1. Ca2BiFeO6 (C2/m, monoclinic): r2SCAN+U mh at 4° to the (100) plane normal 0.72 mₑ, hole effective mass along the b axis 1.5 mₑ, effective mass of holes at 4° to the c-axis 1.5 mₑ
2. ScTaC (P-3m1, trigonal): r2SCAN+rVV10 heat of formation -0.65 eV atom⁻¹